First-principles data

According to DFT-r2SCAN, Zn₂Ga₃Al₂ [Immm, orthorhombic] has a Zn–Ga nearest-neighbor distance of 2.58 angstrom and a Ga–Al nearest-neighbor distance of 2.65 angstrom.
According to DFT-r2SCAN, crystalline Hf₃TaC₄ on a HfSiO₄ substrate, with 7 O/nm² at the interface (remark: a learned potential made the glass; this method failed its lab check) has a gate electrode EWF of 3.974 eV.
According to r2SCAN and r2SCAN+rVV10, BaI2 [P-62m] (remark: signs depend on the cell's orientation) has a linear electro-optic coefficient r11 of 0.82 pm/V.
According to r2SCAN with HSE06 band edges, a vacancy on the nitrogen sublattice (V_{N}) in ScAlN₂ [Pmc2₁, orthorhombic] (2a position with (x, y, z) = (0, 0.18, 0.56)) has an E(0/-) - E_VBM of 3.19 eV, an E_CBM - E(0/-) of 1.03 eV, an E(-/2-) - E_VBM of 4.10 eV and an E_CBM - E(-/2-) of 0.13 eV.
According to DFT-r2SCAN, Fe₃Ir [Pmmn, orthorhombic] has a bulk modulus of 186 GPa.
According to r2SCAN+rVV10, SrLaAuTe₃ [Pnma, orthorhombic] has a formation energy relative to the convex hull of 45 meV per atom, a crystal binding energy relative to isolated atoms of 4.37 eV atom⁻¹, a density of 7.13 g/cc and a formation energy with SOC of -1.449 eV atom⁻¹.
At the DFT-HSE06 level, Mg₂Sn₂P₃As [C2, monoclinic] (ε_biax = +2.25% in the (001) plane) shows a calculated Eg of 1.66 eV.
At the r2SCAN+rVV10 level, Cs₃Cu₂NpBr₉ [C2/m, monoclinic] shows an absolute local spin moment on Cu including SOC of 0.13 μB and a total spin magnetic moment with spin-orbit coupling of 0.06 μB per formula unit.
According to r2SCAN+rVV10, I-42d CuAlTe2(001) on P-4m2 AlInAs2(001) [zincblende (100)], fit 4 (remark: not checked against measurements) has a VBM of the film relative to the substrate of 0.77 eV and a CBM of the film relative to the substrate of 1.20 eV.
According to DFT-HSE06, RbRa₂IO₆ [R-3, rhombohedral] has a calculated Eg of 4.48 eV.
According to SevenNet-0 (machine-learned potential), wolframite-type scandium tantalate (ε_biax = -0.75% in the (010) plane) has a volume of 11.9 Å³/atom.
According to DFT-r2SCAN, the Mössbauer signal from 155Gd nuclei in GdNiSi₂ [Cmcm, orthorhombic] has a Gd isomer shift relative to the SmPd₃ source of 0.57 mm/s, an electric quadrupole interaction parameter eQV_zz for gadolinium of 2.88 mm/s, a main component Vzz of the EFG tensor at Gd of 6.55 ×10²¹ V/m² and an EFG asymmetry parameter η at the Gd site of 0.40.